barium tin tetrafluoride (No. 123)
functional: DFT (PBEsol)
elastic tensor component C<sub>13</sub>: 52.26 GPa
elastic tensor component C<sub>33</sub>: 107.7 GPa
elastic tensor component C<sub>44</sub>: 19.00 GPa
ν<sub>H</sub>: 0.353
longitudinal wave speed c<sub>L</sub> in a polycrystal: 4.408 km s⁻¹
shear sound speed (polycrystalline): 2.103 km s⁻¹

CuNbO<sub>3</sub> (No. 62)
functional: DFT (r2SCAN)
magnitude of the Nb quadrupole coupling constant: 24.5 MHz
highest NQR transition frequency for Nb: 3.96 MHz

Al<sub>3</sub>Ni<sub>2</sub> (No. 71)
functional: DFT (r2SCAN)
volume per atom: 13.0 Å3/atom

La<sub>2</sub>ScAlO<sub>6</sub> (No. 87), at the lattice parameters of La<sub>2</sub>LuAlO<sub>6</sub>
functional: hybrid DFT (HSE06)
mean NN distance: 2.071 Å
mean bond length between the Sc site and its 6 nearest neighbours: 2.107 Å

CaMg<sub>2</sub>CrN<sub>4</sub> (No. 31)
functional: DFT (r2SCAN)
calcium electric field gradient (V<sub>zz</sub>): -1.71 ×10²¹ V/m²
asymmetry parameter η of the Ca EFG tensor: 0.42
magnitude of the Ca quadrupole coupling constant: 1.68 MHz
highest NQR transition frequency for Ca: 0.354 MHz
magnesium electric field gradient (V<sub>zz</sub>): 0.78 ×10²¹ V/m²
asymmetry parameter η of the Mg EFG tensor: 0.72

MgP2 (P43212), As on P's site, site 8b at 0.2 0.72 0.44, in the growth that favours it most
functional: r²SCAN with HSE06 band edges
formation energy with the Fermi level at midgap: 0.13 eV

Ca<sub>2</sub>Ir<sub>4</sub>ZnGa<sub>3</sub> (No. 115)
functional: DFT (r2SCAN)
real part of the dielectric constant at a wavelength of 633 nm: -3.8
imaginary part of the relative permittivity at 633 nm: 22

Mg<sub>6</sub>ZnAl (No. 187)
functional: DFT (r2SCAN)
Zn 3d partial density of states at the Fermi level per eV per Zn atom: 0.006
Al 3p partial density of states at the Fermi level per eV per Al atom: 0.49

Sr<sub>2</sub>NiSi<sub>3</sub> (No. 69)
functional: DFT (r2SCAN)
ħω_p (intraband, unscreened): 3.15 eV
minimum unscreened plasma energy over polarizations: 1.71 eV
ħω of the lowest plasmon: 13.14 eV
fraction of incident sunlight absorbed by an opaque specimen: 56 %
fraction of daylight transmitted by a 10-nm-thick film: 45 %
hyperbolic spectral bandwidth Δ(ħω): 0.11 eV

ordered AgCd<sub>0.5</sub>Zn<sub>1.5</sub>GaS<sub>4</sub> (No. 1)
functional: DFT (r2SCAN)
maximum thickness-shear-mode (TSM) coupling coefficient k²: 1.9 %
highest transverse thin-film piezoelectric coefficient e<sub>31</sub>,f: 0.29 C m⁻²
largest energy harvesting figure of merit e<sub>31</sub>,f²/ε: 1.0 GPa

BiAl(BO3)2 (C2)
functional: hybrid DFT (HSE06)
calculated minimum vertical gap between the valence and conduction bands: 6.03 eV

ordered In<sub>0.5</sub>Ga<sub>1.5</sub>SSe<sub>2</sub> (No. 8)
functional: DFT (PBEsol)
average high-frequency dielectric constant: 5.755
direction-averaged n(0): 2.399